- monoclinic BaSr<sub>2</sub>RuO<sub>6</sub> (space group P2<sub>1</sub>/c), 99Ru Mössbauer spectrum: r2SCAN Ru isomer shift relative to Ru metal 0.30 mm/s, Mössbauer quadrupole coupling of ruthenium -0.90 mm/s, ruthenium electric field gradient (V<sub>zz</sub>) -11.7 ×10²¹ V/m², ruthenium electric field gradient (EFG) asymmetry parameter 0.16
- monoclinic CsRu(SO<sub>4</sub>)<sub>2</sub> (space group C2/m), 99Ru Mössbauer spectrum: r2SCAN Ru isomer shift relative to Ru metal -0.73 mm/s, Mössbauer quadrupole coupling of ruthenium -1.29 mm/s, ruthenium electric field gradient (V<sub>zz</sub>) -16.7 ×10²¹ V/m², ruthenium electric field gradient (EFG) asymmetry parameter 0.62
- monoclinic La<sub>4</sub>RuSe<sub>2</sub>S (space group P2/m), 99Ru Mössbauer spectrum: r2SCAN+rVV10 Ru isomer shift relative to Ru metal 0.55 mm/s, Mössbauer quadrupole coupling of ruthenium 0.96 mm/s, ruthenium electric field gradient (V<sub>zz</sub>) 12.4 ×10²¹ V/m², ruthenium electric field gradient (EFG) asymmetry parameter 0.16
- orthorhombic Ta<sub>3</sub>RuB<sub>7</sub> (space group Cmcm), 99Ru Mössbauer spectrum: r2SCAN Ru isomer shift relative to Ru metal -0.30 mm/s, Mössbauer quadrupole coupling of ruthenium -0.30 mm/s, ruthenium electric field gradient (V<sub>zz</sub>) -3.82 ×10²¹ V/m², ruthenium electric field gradient (EFG) asymmetry parameter 0.86
- tetragonal Ti<sub>3</sub>Ru<sub>2</sub>Rh (space group P4/mmm), 99Ru Mössbauer spectrum: r2SCAN Ru isomer shift relative to Ru metal 0.02 mm/s, Mössbauer quadrupole coupling of ruthenium 0.02 mm/s, ruthenium electric field gradient (V<sub>zz</sub>) 0.22 ×10²¹ V/m², ruthenium electric field gradient (EFG) asymmetry parameter 0.00
- TaRuIrPt (space group Pmmm), 99Ru Mössbauer spectrum: r2SCAN Ru isomer shift relative to Ru metal -0.20 mm/s, Mössbauer quadrupole coupling of ruthenium -0.17 mm/s, ruthenium electric field gradient (V<sub>zz</sub>) -2.23 ×10²¹ V/m², ruthenium electric field gradient (EFG) asymmetry parameter 0.92
- orthorhombic V<sub>6</sub>MoRu (space group Amm2), 99Ru Mössbauer spectrum: r2SCAN Ru isomer shift relative to Ru metal 0.28 mm/s, Mössbauer quadrupole coupling of ruthenium 0.14 mm/s, ruthenium electric field gradient (V<sub>zz</sub>) 1.77 ×10²¹ V/m², ruthenium electric field gradient (EFG) asymmetry parameter 0.80
- monoclinic Ca<sub>2</sub>InRuO<sub>6</sub> (space group P2<sub>1</sub>/c), 99Ru Mössbauer spectrum: r2SCAN Ru isomer shift relative to Ru metal 0.05 mm/s, Mössbauer quadrupole coupling of ruthenium -0.08 mm/s
- tetragonal RuCu<sub>2</sub>Al<sub>3</sub> (space group P4/mmm), 99Ru Mössbauer spectrum: r2SCAN Ru isomer shift relative to Ru metal -0.41 mm/s, Mössbauer quadrupole coupling of ruthenium 0.36 mm/s, ruthenium electric field gradient (V<sub>zz</sub>) 4.62 ×10²¹ V/m², ruthenium electric field gradient (EFG) asymmetry parameter 0.00
- orthorhombic Gd<sub>2</sub>Ru<sub>2</sub>Ir<sub>3</sub>B<sub>4</sub> (space group Fmmm), 99Ru Mössbauer spectrum: r2SCAN Ru isomer shift relative to Ru metal -0.30 mm/s, Mössbauer quadrupole coupling of ruthenium 0.42 mm/s, ruthenium electric field gradient (V<sub>zz</sub>) 5.42 ×10²¹ V/m², ruthenium electric field gradient (EFG) asymmetry parameter 0.55
- Sr3RuC4 (space group C2/m), 99Ru Mössbauer spectrum: r2SCAN Ru isomer shift relative to Ru metal -0.11 mm/s, Mössbauer quadrupole coupling of ruthenium -2.21 mm/s, ruthenium electric field gradient (V<sub>zz</sub>) -28.6 ×10²¹ V/m², ruthenium electric field gradient (EFG) asymmetry parameter 0.19
- Sr2RuTaO6 (space group C2/m), 99Ru Mössbauer spectrum: r2SCAN Ru isomer shift relative to Ru metal -0.56 mm/s, Mössbauer quadrupole coupling of ruthenium -0.68 mm/s, ruthenium electric field gradient (V<sub>zz</sub>) -8.78 ×10²¹ V/m², ruthenium electric field gradient (EFG) asymmetry parameter 0.40
- hexagonal Hf<sub>3</sub>RuAl<sub>3</sub>Si<sub>2</sub> (space group P-62m), 99Ru Mössbauer spectrum: r2SCAN Ru isomer shift relative to Ru metal -0.15 mm/s, Mössbauer quadrupole coupling of ruthenium 0.09 mm/s, ruthenium electric field gradient (V<sub>zz</sub>) 1.11 ×10²¹ V/m², ruthenium electric field gradient (EFG) asymmetry parameter 0.00
- orthorhombic K<sub>2</sub>RuONI<sub>5</sub> (space group Pnma), 99Ru Mössbauer spectrum: r2SCAN+rVV10 Ru isomer shift relative to Ru metal -0.43 mm/s, Mössbauer quadrupole coupling of ruthenium 0.30 mm/s, ruthenium electric field gradient (V<sub>zz</sub>) 3.83 ×10²¹ V/m², ruthenium electric field gradient (EFG) asymmetry parameter 0.06
- tetragonal SrRuSn<sub>4</sub> (space group I4/mcm), 99Ru Mössbauer spectrum: r2SCAN Ru isomer shift relative to Ru metal -0.62 mm/s, Mössbauer quadrupole coupling of ruthenium 0.03 mm/s, ruthenium electric field gradient (V<sub>zz</sub>) 0.43 ×10²¹ V/m², ruthenium electric field gradient (EFG) asymmetry parameter 0.00
- silver ruthenium chloride Ag₃RuCl₈ (space group C222), 99Ru Mössbauer spectrum: r2SCAN+rVV10 Ru isomer shift relative to Ru metal -0.43 mm/s, Mössbauer quadrupole coupling of ruthenium 0.80 mm/s, ruthenium electric field gradient (V<sub>zz</sub>) 10.3 ×10²¹ V/m², ruthenium electric field gradient (EFG) asymmetry parameter 0.98